r2SCAN+U run on NiMg3O4 (Cmmm), at T = 300 K finished: median phonon mean free path for heat conduction = 110 nm, median group velocity of heat-carrying phonons = 5.2 km/s, median phonon scattering time for heat-carrying modes = 21 ps